First-principles data

formula & symmetry & functional & cell volume [Å³] & number of atoms in the cell \\
\hline
SnGe₂ & P6/mmm & GFN1-xTB (tight binding) & 53.72 & 3 \\